DFT results

Q: What does r2SCAN+rVV10 give for fcc copper(111) with a tetragonal TiAlN2(001) [rock salt (100)] overlayer, fit 4?
A: The interface separation energy is 2.40 J m⁻², the shortest interfacial contact distance is 2.37 Å and the work function of TiAlN2 minus that of Cu is -3.27 eV.

Task: estimate the r2SCAN+rVV10 result for tetragonal Si3Ge(112) [diamond structure (110)] with a tetragonal Ga2AsP(112) [zincblende (110)] overlayer.
Answer: interface separation work (W_sep) 2.57 J m⁻², shortest interfacial contact distance 2.29 Å and interface dipole potential step -0.17 eV

Q: What does r2SCAN+rVV10 give for Fm-3m Pt(111) on Fm-3m Cu(111), fit 2?
A: The interface separation energy is 4.09 J m⁻², the shortest interfacial contact distance is 2.42 Å and the work function of Pt minus that of Cu is 0.853 eV.

Task: estimate the r2SCAN+rVV10 result for cubic strontium titanate (110) with an orthorhombic iron diphosphide (101) overlayer, fit 2.
Answer: interface separation energy 1.15 J m⁻², shortest interfacial contact distance 1.68 Å and interface dipole barrier 1.11 eV